First-principles data

At the HSE12s level, PtZn in Pmmn shows a unit cell volume (Z = 2) of 58.56 Å³ and a volume per atom of 14.64 Å³.
According to PBE+D3(BJ), VHf3S4Se4 in P-3m1, No. 164 has a conventional cell volume (Z = 1) of 260.3 Å³.